First-principles data

We ran r²SCAN+U on KFe3O5 in C2/m and found that its volume of the unit cell is 428.0 Å³ and its number of formula units Z is 4.
When Sr(H2PO2)2 in C2/c is calculated with r²SCAN+rVV10, the unit cell volume is 528.9 Å³ and the number of atoms in the cell is 44.
We ran rigid-ion Morse (force field) on strontium aluminum zirconium oxide (SrAl2ZrO6) in No. 123 and found that its unit-cell volume (10 atoms) is 101.7 Å³.
When magnesium nickel oxide (MgNi3O7) in No. 148 is calculated with r2SCAN, the conventional cell volume (hexagonal axes) is 674.5 Å³, the number of formula units Z is 6 and the volume per atom is 10.22 Å³.
We ran HSE06 on mercury boride (Hg2B) in No. 164 and found that its unit cell volume is 112.6 Å³ and its number of formula units Z is 2.
We ran MACE-MPA-0 (machine-learned potential) on CsB2NbO6 in No. 166 and found that its volume of the unit cell (hexagonal axes) is 446.5 Å³, its number of formula units Z is 3 and its volume per atom is 14.88 Å³.
When MoPt2 intermetallic in No. 12 is calculated with PET-OMAD-S (machine-learned potential), the volume of the unit cell is 89.16 Å³ and the number of atoms in the cell is 6.
When cadmium tin selenide (Cd2SnSe4) in No. 82 is calculated with r²SCAN+rVV10, the cell volume is 394.7 Å³ and the number of atoms in the cell is 14.
We ran PET-OMat-S (machine-learned potential) on Sb in Pm-3m and found that its volume of the unit cell (1 atom) is 29.62 Å³ and its volume per atom is 29.62 Å³.
When lead tin selenide (Pb5SnSe6) in No. 12 is calculated with PBEsol, the conventional cell volume is 670.0 Å³, the number of formula units Z is 2 and the volume per atom is 27.92 Å³.
When Cu2Ti intermetallic in No. 63 is calculated with PBEsol, the cell volume V is 154.1 Å³ and the number of atoms in the cell is 12.
When lead silicide (PbSi) in No. 156 is calculated with PBE, the unit cell volume is 160.0 Å³, the number of formula units Z is 3 and the volume per atom is 26.67 Å³.
When Ge2BiSbTe5 in No. 160 is calculated with LDA, the unit cell volume (hexagonal axes) is 794.6 Å³, the number of atoms in the cell is 27 and the volume per atom is 29.43 Å³.
When CaNiSnN2 in P21/m is calculated with r2SCAN, the volume of the unit cell is 157.3 Å³, the number of formula units Z is 2 and the volume per atom is 15.73 Å³.
When manganese oxide (Mn3O5) in No. 2 is calculated with r²SCAN+U, the unit cell volume is 165.4 Å³ and the number of formula units Z is 2.
When silver zinc antimonide (Ag5ZnSb) in No. 123 is calculated with r2SCAN, the unit cell volume (Z = 1) is 134.7 Å³.